With r²SCAN, we obtain for Y₃Pt₂Ga₇ (Cmmm) a N(EF) of 0.36 per eV per atom.
With r²SCAN, we obtain for CaRhPtAl₅ (Imm2) a bare Drude plasma energy of 4.79 eV, a smallest eigenvalue of the unscreened plasma frequency tensor of 4.12 eV, a lowest bulk plasmon energy of 15.80 eV, a −Re(ε)/Im(ε) at a wavelength of 633 nm of 0.37, a solar absorptance of an opaque sample of 36 % and a visible light transmittance of a 10 nm film of 30 %.
In experiments on NiO (Fm-3m), the electronic permittivity is 5.4. With RPBE, we obtain for NiO (Fm-3m) an ε∞ of 14.9.
Calculations on La21Cr8Sn7C12 (R3m) with r²SCAN yield a Sn 5s PDOS per atom integrated over occupied states of 1.4, a centroid of the occupied Sn 5s PDOS (EF = 0) of -6.72 eV, a Sn 5p PDOS per atom integrated over occupied states of 3.2, a centroid of the occupied Sn 5p PDOS (EF = 0) of -1.28 eV, a C 2p PDOS per atom integrated over occupied states of 3.2 and a centroid of the occupied C 2p PDOS (EF = 0) of -2.88 eV.
Calculations on Ca₃PtAl₃Si₂ (P-62m) with r²SCAN yield a magnitude of CQ(Al) of 6.44 MHz, a highest-frequency Al NQR line of 1.85 MHz, a Vzz(Si) of -5.03 ×10²¹ V/m² and a silicon electric field gradient (EFG) asymmetry parameter of 0.00.
Calculations on K₂Zn₂HfSeS₄ (C2/c) with r²SCAN yield a V/N of 24.3 Å^3/atom.
With r²SCAN, we obtain for LaMgAuGe₂ (I-4m2) a color coordinate L* of 76, an a* of -2, a CIELAB b* (+ yellow, − blue) of -1 and a CIELAB chroma of 2.
Calculations on V₂MnRh (P4/mmm) with r²SCAN yield a mean Bader effective charge QB of V of 0.85 e, a mean Bader effective charge QB of Mn of -0.51 e and a mean Bader effective charge QB of Rh of -1.20 e.
Calculations on the (100) surface of Mg₂CdSe₂Te (Cmc2₁) (6.5 Å thick layer) with PBEsol+D3 (remark: doubtful: it includes the strain energy of another functional's geometry) yield a γ_surf of 0.64 J m-2.
Calculations on BaLa2Ir (R3m) with r²SCAN yield a distance between the nearest lanthanum and iridium atoms of 2.88 Å.
Calculations on the (100) surface of Rb₂Cu(H₂P₂O₇)₂·2H₂O (P-1) (outermost layer H (out of HO), subsurface O (out of HO) and Rb, from the bulk band edges) with HSE yield a surface ionization potential (IP) of 7.23 eV.
Calculations on the (111) surface of CsNO₃ (cesium nitrate) (Pnma) with r2SCAN+rVV10 yield a γ_surf of 0.26 J m-2.